First-principles data

IrCuAl2 (space group Cmme), at 3 GPa by HSE06 hybrid DFT → calculated energy band gap 0.00 eV
B2 RuTi (space group Pm-3m, No. 221), under uniaxial strain of -0.5% in the [111] direction by HSE06 hybrid DFT → calculated energy band gap 0.00 eV [expt.: unstrained RuTi (B2, Pm-3m): band gap 0 eV (a metal, no gap)]
tetragonal CaIn2Ir2 (space group I4/mmm, No. 139), under uniaxial strain of +3% in the [001] direction by HSE06 hybrid DFT → calculated energy band gap 0.00 eV
rhombohedral lanthanum gallate (space group R-3c, No. 167) by GW (G0W0@r2SCAN) → calculated energy band gap 5.91 eV [expt.: LaGaO3 (orthorhombic perovskite, Pnma): band gap 4.4 eV]
monoclinic FeNa3O3 (space group P2_1/c, No. 14) by HSE06 hybrid DFT → calculated energy band gap 3.78 eV
monoclinic AgMo3 (space group P2/m, No. 10) by DFT (PBEsol) → calculated energy band gap 0.00 eV
trigonal NbS3SeSn (space group P3m1, No. 156) by HSE06 hybrid DFT → calculated energy band gap 0.00 eV
cubic magnesium germanide by r2SCAN0 → calculated energy band gap 1.26 eV [expt.: band gap 0.54 eV (antifluorite, 298 K, indirect)]
monoclinic ORbTl (space group C2/m, No. 12) by HSE06 hybrid DFT → calculated energy band gap 1.96 eV
tetragonal AlAs4GaIn2 (space group P-4m2, No. 115), at the lattice parameters of In2GaAlSb4 by SCAN0 (remark: doubtful: the run may have ended in a false, metastable or unconverged electronic or spin state) → calculated energy band gap 0.65 eV
Sr2TeBrCl (space group P3m1) by DD-RSH-CAM → calculated energy band gap 4.65 eV
triclinic Cs2GeLi2S4 (space group P-1, No. 2) by HSE06 hybrid DFT → calculated energy band gap 3.67 eV